First-principles data

Q: What does HSE06+D3 give for C4H9PO4Se [Pc]?
A: The conventional cell volume (38 atoms) is 429.8 Å³.